We ran AM05 on RaS₂ [C2/c] and found that its unit cell volume (Z = 4) is 374.1 Å³ and its volume per atom is 31.17 Å³.

We ran DFT (PBEsol) on La₂BiO₂ [I4/mmm] and found that its volume of the unit cell (10 atoms) is 228.2 Å³ and its volume per atom is 22.82 Å³.

When pyrochlore AgSbO₃ is calculated with DFT-LDA, the unit cell volume is 1054 Å³ and the number of atoms in the cell is 80.

When MgMnSe₂ [P3̄m1] is calculated with DFT (PBE) (remark: not the ground state), the unit-cell volume is 82.62 Å³ and the number of formula units Z is 1.

When WSBr₄ [I4] is calculated with r2SCAN+D4, the unit cell volume (12 atoms) is 378.5 Å³.

We ran r2SCAN+U+rVV10 on TlCuFeBr₅ [C2/c] and found that its volume of the conventional unit cell (32 atoms) is 931.2 Å³.

When Mn₄GeS₂ [I4/mmm] is calculated with r2SCAN meta-GGA, the unit cell volume is 271.6 Å³ and the number of atoms in the cell is 14.

We ran DFT (PBE) on Pr2V6AsP4 [I4/mmm] and found that its cell volume (26 atoms) is 442.3 Å³ and its volume per atom is 17.01 Å³.